Ag2As2BaCa (space group P-3m1), +1.5% uniaxial strain along [11-20] by rSCAN (remark: doubtful: the gap is so narrow that the bands may be crossed or inverted) => calculated electronic band gap 0.11 eV